cubic ZnS(110)/tetragonal CuInS₂(110) heterointerface by r2SCAN+rVV10 with HSE06 band edges → valence band offset Ev(ZnS) − Ev(CuInS₂) -0.965 eV, conduction band offset Ec(ZnS) − Ec(CuInS₂) 1.25 eV
rhombohedral Ba₃As₂O₈(0001)/cubic InP(110) heterointerface by r2SCAN+rVV10 with HSE06 band edges → valence band offset Ev(Ba₃As₂O₈) − Ev(InP) -2.22 eV, conduction band offset Ec(Ba₃As₂O₈) − Ec(InP) 2.67 eV